graphite (C) (P63/mmc) by OFR2 → lattice parameter a 2.468 Å, c 6.745 Å [expt.: a = 2.461, c = 6.708 Å (graphite)]